According to r2SCAN+rVV10, KNaSb2S4 (space group C2) has a compression modulus of 25 GPa.

At the r2SCAN+rVV10 level, Bi3B5O12 (space group Pnma, orthorhombic) shows a compression modulus of 76 GPa.

At the DFT-r2SCAN level, Ti33Ge2Si13 (space group F222) shows a compression modulus of 131 GPa.

According to DFT-r2SCAN, Ru35BeO2 (space group P3m1) has a compression modulus of 328 GPa.